Within DFT-r2SCAN, Li2YbTa2O7 (I4/mmm, tetragonal) is found to have an atomic volume of 12 Å³/atom. Within DFT-r2SCAN, Sc6AgIn5 (Cmmm, orthorhombic) is found to have an atomic volume of 22 Å³/atom. Within vdW-DF-cx, SrLaCu2Sb2 (P-3m1, trigonal) is found to have an atomic volume of 25 Å³/atom. Within r2SCAN+rVV10, FeScGeSe5 (Cm) is found to have an atomic volume of 26 Å³/atom. Within r2SCAN+U, Ba5Mn5O14 (Ama2, orthorhombic) is found to have an atomic volume of 14 Å³/atom. carbon ditelluride (CTe2) (Pbcn, orthorhombic) (biaxial ε∥ = +1.6%, (001) plane) was studied in rVV10, where its atomic volume equals 34 Å³/atom. Sc6Ni16Ga7 (Fm-3m, cubic) was studied in DFT-r2SCAN, where its atomic volume equals 13 Å³/atom. Within DFT-r2SCAN, TiNb2B2 (P4/mbm, tetragonal) is found to have an atomic volume of 12 Å³/atom.